Computed values

rhombohedral Ba₃UAgS₆ (#167), Zn_Ag, 1/4 substitution
functional: GGA-PBEsol
theoretical widest gap near the Fermi level: 0.986 eV
theoretical gap between filled and empty levels: 0.000 eV

Cu2CdGeSSe3 (P1), Hg substituting for Cd, 1 in 5
functional: HSEsol
theoretical widest gap near the Fermi level: 0.992 eV
theoretical gap between filled and empty levels: 0.992 eV

tetragonal Ba₆ZrO₈ (#139)
functional: HSE
theoretical widest gap near the Fermi level: 4.029 eV
theoretical gap between filled and empty levels: 4.029 eV

In5GaP4Sb2 (C222), neutral P interstitial, 24-atom cell
functional: MS1
theoretical widest gap near the Fermi level: 0.324 eV
theoretical gap between filled and empty levels: 0.000 eV

triclinic ordered Ta₀.₅Nb₁.₅O₅ (#1)
functional: HISS
theoretical widest gap near the Fermi level: 4.527 eV
theoretical gap between filled and empty levels: 4.527 eV

rhombohedral In₆AlN₇ (#160), Sn_Al, 1/4 substitution
functional: HSE
theoretical widest gap near the Fermi level: 0.332 eV
theoretical gap between filled and empty levels: 0.000 eV

orthorhombic OsSi₂ (#64), Mn_Os (site 2 of 2), 1/8 substitution
functional: r2SCAN+rVV10
theoretical widest gap near the Fermi level: 0.655 eV
theoretical gap between filled and empty levels: 0.655 eV
experiment: undoped OsSi2 (orthorhombic, Cmce): band gap 1.4 eV

ZrTeHI, Sb_Te in a sheet, 1/9 substitution
functional: GGA-PBEsol
theoretical widest gap near the Fermi level: 1.115 eV
theoretical gap between filled and empty levels: 0.000 eV

1T-PtS₂
functional: HSE06+D3(BJ)
remark: doubtful: it relaxed to a cell whose proportions differ from the given one's by over 8%
theoretical widest gap near the Fermi level: 0.620 eV
theoretical gap between filled and empty levels: 0.620 eV
experiment: band gap 0.95 eV (layer-type structure)

Na2CdGeO4 (I-4), neutral Ge-on-Cd antisite, 40-atom cell
functional: r2SCAN+D3(BJ)
theoretical widest gap near the Fermi level: 1.844 eV
theoretical gap between filled and empty levels: 1.844 eV

Na₂MgAlF₇ weberite
functional: optB88-vdW
theoretical widest gap near the Fermi level: 6.835 eV
theoretical gap between filled and empty levels: 6.835 eV

rhombohedral Ca₄N₂ClI (#166), As_N, 1/8 substitution
functional: M06-SX
theoretical widest gap near the Fermi level: 2.859 eV
theoretical gap between filled and empty levels: 2.859 eV